Compound  Symmetry  Theory  Remark  Result
La5Ir2Sb  I4/mcm, #140  r2SCAN meta-GGA  -  total magnetic moment 0.39 μB per formula unit
BiSb24As7S48  Cm, #8  r2SCAN+D4  -  total magnetic moment per formula unit 0.00 μB
TlInGa2N4  I-42m, #121  r2SCAN meta-GGA  -  net moment per formula unit 0.00 μB
Mg3NiSi4P8  C2, #5  r2SCAN meta-GGA  the magnetic order is undecided  net magnetic moment 2.00 μB per formula unit
UCu2Si2  P4/nmm, #129  OFR2  another spin order may be lower  magnetic moment 2.29 μB/formula unit
Pd2CrO4  Fd-3m, #227  r2SCAN meta-GGA  -  magnetic moment 0.00 μB/formula unit
Ni7VO8  Fm-3m  r2SCAN+U  -  total magnetic moment per formula unit 5.00 μB
ScFe2Ir4Zn  P4/mmm, #123  r2SCAN meta-GGA  -  total magnetic moment per formula unit 9.02 μB
Cs4MnNi3F12  R-3m  HSE03  another spin order may be lower  magnetic moment per formula unit 11.0 μB
BaCo4Ge6  I-42m, #121  r2SCAN meta-GGA  -  net moment 0.54 μB/formula unit
BaMg2TeO6  P-31c, #163  r2SCAN meta-GGA  -  net moment 0.00 μB/formula unit
EuBi2O4Br  P4/mmm, #123  GGA-PBE  -  total magnetic moment per formula unit 0.00 μB
BaTcPF  P4/nmm, #129  r2SCAN meta-GGA  -  magnetic moment 0.30 μB per formula unit
InMnH3  R3m, #160  HSEsol  another spin order may be lower  magnetic moment 0.97 μB/formula unit
alpha-Al2O3  R-3c  HSE06 hybrid DFT  -  net moment per formula unit 0.00 μB
MgCl2 (anhydrous magnesium chloride)  Fd-3m, #227  PBE0  -  total magnetic moment 0.00 μB/formula unit
Eu4Bi2O  I4/mmm, #139  TASK  -  total spin moment 28.0 μB per formula unit
Fe2PdNi  Pmm2, #25  DFT-LDA  another spin order may be lower  magnetic moment 6.15 μB/formula unit
In7Te  Fm-3m, #225  r2SCAN+rVV10  -  net moment per formula unit 0.00 μB
Bi6Mo2O15  C2, #5  r2SCAN+D4  -  magnetic moment 0.00 μB per formula unit
Mn2CuAu9  P4/mmm, #123  r2SCAN meta-GGA  -  net moment per formula unit 0.00 μB
TaPd  P4/nmm  r2SCAN meta-GGA  -  magnetic moment 0.00 μB/formula unit
Pb3ZnSnGe4O14  C2  GGA-PBEsol  -  total spin moment 0.00 μB per formula unit
fergusonite lanthanum orthoniobate  -  HSEsol  -  magnetic moment 0.00 μB per formula unit
La2Lu5Pd4  I4/mmm  r2SCAN meta-GGA  the magnetic order is undecided  magnetic moment 0.74 μB/formula unit
RbLaCu2F8  I422, #97  r2SCAN+U  -  net moment 0.00 μB per formula unit
CsCrTa2O7  Pmc2_1, #26  r2SCAN meta-GGA  another spin order may be lower  net magnetic moment per formula unit 3.00 μB
MnHgSe2  R-3m  optPBE-vdW  -  net magnetic moment 2.89 μB/formula unit
LiPbGaF6  P-31c  GGA-PBE  -  total spin moment per formula unit 0.00 μB
Sr11Cu12MgSc12Se36  Imm2, #44  r2SCAN meta-GGA  -  magnetic moment 0.00 μB per formula unit
Pt2Ge  I4/mmm  r2SCAN meta-GGA  -  net moment 0.00 μB/formula unit
GdNiGa  P-62m, #189  GGA-PBEsol  -  total magnetic moment 7.11 μB per formula unit